Simulation summary

Formula & Space group & Method & Unit-cell volume (8 atoms) [Å³] & Volume per atom [Å³] \\
\hline
La2CdSi & Amm2 & PET-OMAD-S (machine-learned potential) & 221.2 & 27.65 \\